First-principles data

Zr2CoRhAs2 in No. 6 | r²SCAN | m_e* along a 1.5 m_e | electron effective mass along the b axis 2.4 m_e | electron effective mass perpendicular to the ab plane 23 m_e
Y4Ti2Nb2O15 in No. 44 | r²SCAN | m_e* along a 2.7 m_e | electron effective mass along the b axis 4.3 m_e | electron effective mass along [001] 9.1 m_e
Cs2TeO4 in No. 62 | r²SCAN | m_e* along a 0.58 m_e | electron effective mass along [001] 0.66 m_e | electron effective mass along the b axis 0.67 m_e
CsAgUS3 in Cmcm | r²SCAN+rVV10 | electron effective mass along [001] 1.1 m_e | m_e* along a 4.4 m_e
Rb3TaPoSe3 in R3m | r²SCAN+rVV10 | electron effective mass in the ab plane 1.7 m_e | electron effective mass along [001] 0.89 m_e
Rb2Cu3NpF12 in No. 5 | r²SCAN+rVV10 | m_e* along a 3.8 m_e | electron effective mass along the b axis 4.8 m_e
La2PdN2 in I4/mmm | r²SCAN | electron effective mass in the ab plane 0.77 m_e | electron effective mass along [001] 0.19 m_e
CsKPdCl6 in No. 149 | r²SCAN+rVV10 | electron effective mass in the ab plane 14 m_e | electron effective mass along [001] 7.3 m_e
Tl2NdSmS4 in No. 10 | r²SCAN+rVV10 | m_e* along a 0.62 m_e | electron effective mass along the b axis 0.72 m_e | electron effective mass perpendicular to the ab plane 6.4 m_e
RbTl2InCl6 in R-3 | r²SCAN+rVV10 | electron effective mass in the ab plane 6.6 m_e | electron effective mass along [001] 3.5 m_e
PdSnF6 in P-31c | r²SCAN | electron effective mass in the ab plane 11 m_e | electron effective mass along [001] 22 m_e
SrMgBiI in No. 166 | r²SCAN+rVV10 | electron effective mass in the ab plane 0.26 m_e | electron effective mass along [001] 2.2 m_e
CsKRhCl6 in No. 149 | r²SCAN+rVV10 | electron effective mass in the ab plane 19 m_e
Sr2LaTa3O11 in No. 71 | r²SCAN | m_e* along a 0.69 m_e | electron effective mass along the b axis 3.2 m_e | electron effective mass along [001] 5.7 m_e
Ca2ThH8 in Immm | r²SCAN | m_e* along a 0.44 m_e | electron effective mass along the b axis 0.76 m_e | electron effective mass along [001] 5.1 m_e
Na4ScPu3Se8 in No. 166 | r²SCAN+rVV10 | electron effective mass in the ab plane 5.7 m_e
francisite (BiCu3O2(SeO3)2Cl) | r²SCAN+rVV10 | m_e* along a 1.8 m_e | electron effective mass along the b axis 1.9 m_e | electron effective mass along [001] 4.0 m_e
Na2CeNpCl8 in No. 2 | r²SCAN+U | electron effective mass along [001] 4.6 m_e
KSrPuO4 in No. 8 | r²SCAN | electron effective mass along the b axis 16 m_e
Tl2GeTeO6 in R3 | r²SCAN+rVV10 | electron effective mass in the ab plane 0.75 m_e | electron effective mass along [001] 2.8 m_e
Ag2CdSiTe3Se in No. 8 | r²SCAN+rVV10 | electron effective mass at 2° from the normal to the bc plane 0.11 m_e | electron effective mass along the b axis 0.11 m_e | m_e* (2° from [001]) 0.14 m_e
Ag2HgI3Br in Cm | r²SCAN+rVV10 | electron effective mass along the b axis 0.21 m_e | electron mass 13° off the [10−1] direction 0.28 m_e | electron mass 7° off the [101] direction 0.39 m_e
Ca3CdBr8 in No. 166 | r²SCAN+rVV10 | electron effective mass in the ab plane 0.42 m_e
Ba4SrAu2O8 in No. 139 | r²SCAN | electron effective mass in the ab plane 0.49 m_e | electron effective mass along [001] 3.2 m_e